crystal  space group  theory  mean formation energy of a set of vacancies [eV]
TaHf₄ScSi₄  No. 128  r2SCAN  2.94